## BeZnTe2 (space group Cm, #8)
r²SCAN+rVV10 and r²SCAN results
remark: signs depend on the cell's orientation
piezoelectric constant e31: -0.05 C m⁻²
piezoelectric constant e32: 0.07 C m⁻²
piezoelectric constant e33: -0.05 C m⁻²
piezoelectric constant e35: 0.06 C m⁻²

## Bi2Sr2Te5 (space group P-3m1, #164)
r²SCAN+rVV10 results
m_h* (ab plane): 0.51 m_e
c-axis hole effective mass: 21 m_e

## InNi2Y4Si4 (space group C2/m, #12)
r2SCAN meta-GGA results
free-carrier plasma frequency: 2.42 eV
v_F,rms: 3.80 ×10⁵ m/s
figure of merit ρ_0λ: 33.9 ×10⁻¹⁶ Ω m²
minimum plasma frequency: 1.91 eV
maximum plasma frequency: 2.83 eV
resistivity–mean free path product along the best axis: 26.0 ×10⁻¹⁶ Ω m²

## C18H17F3N2 (space group P-1, #2)
r²SCAN+rVV10 results
ΔE(VB1–VB2): 0.08 eV

## CoU2F10·8H2O (space group P2_1/c, #14)
r²SCAN+U+rVV10 results
energy separation between the spin-up and spin-down valence band maxima: 0.00 eV
opposite-spin conduction band edge above the CBM: 0.00 eV

## Nb4C3N (space group P2/c, #13)
r2SCAN meta-GGA results
spectral position of the reflectivity minimum: 390 nm
reflectance at the dip: 32 %

## HgCd2Mg3S6 (space group P3m1, #156)
PET-MAD-S 1.6 (machine-learned potential) results
C44: 15.42 GPa
Poisson's ratio (Hill): 0.365
speed of sound (longitudinal, polycrystalline): 4.530 km s⁻¹
polycrystalline shear wave velocity: 2.088 km s⁻¹
θ_D^el: 242.2 K

## ZrCrAgS4 (space group Imma, #74)
r2SCAN meta-GGA results
frequency of the highest phonon mode: 372 cm⁻¹
average phonon frequency ⟨ω⟩: 208 cm⁻¹
Debye temperature from the mean phonon frequency: 400 K
width of the largest phonon bandgap: 0 cm⁻¹
zero-point vibrational energy (ZPVE): 38.8 meV per atom
heat capacity per unit mass at constant volume and 298 K: 0.417 kJ/(kg K)

## SrFeNiP2 (space group I-4m2)
r2SCAN meta-GGA results
bulk modulus B: 79 GPa

## Al8Ta2W (space group C2/m, #12), uniaxial strain ∥ [001]: -3%
DFT (PBEsol) results
near-Fermi-level density of states (DOS, window half-width ≈ 0.4 eV): 0.397 states/eV per atom
strain energy: 7.637 meV per atom
σ (uniaxial, tension positive): -5.320 GPa

## MnFePdNi (space group P3m1), (11-20) surface, 6.4 Å film
r2SCAN meta-GGA results
remark: doubtful
vacuum work function: 4.04 eV

## Bi2SrO4 (space group C2/m, #12)
DFT (PBEsol) results
min. optical phonon freq. at Γ (imag. as negative): 61.82 cm⁻¹
one-third of the trace of the high-frequency dielectric tensor: 4.855
directionally averaged long-wavelength refractive index: 2.203